DFT results

- Al₂Ga₂CdMgO₈ [Imm2, #44]: CHGNet 0.3.0 (machine-learned potential) volume of the conventional unit cell 304.1 Å³, number of formula units Z 2
- Ti2NbMoC3 [Cm]: PET-OMat-S (machine-learned potential) unit-cell volume 165.0 Å³, number of formula units Z 2
- Ti2Rh [I4/mmm]: HISS unit cell volume 89.62 Å³, number of formula units Z 2
- Ga2BN2As [Imm2]: SCAN+rVV10 unit-cell volume 145.3 Å³, number of formula units Z 2, volume per atom 12.11 Å³
- Pt₃S₂Se₂Te₂ [P3m1, #156]: r2SCAN+D3(BJ) conventional cell volume 191.0 Å³, number of atoms in the cell 9
- Zr₂LaNaO₆ [Fm3̄m, #225]: DFT-PBEsol cell volume V 551.5 Å³, number of formula units Z 4, volume per atom 13.79 Å³
- CuGa2Te3I [Cm]: r2SCAN+rVV10 unit cell volume 423.6 Å³, number of atoms in the cell 14, volume per atom 30.26 Å³
- tellurium [P3₁21, #152]: DFT-r2SCAN unit cell volume (3 atoms) 108.5 Å³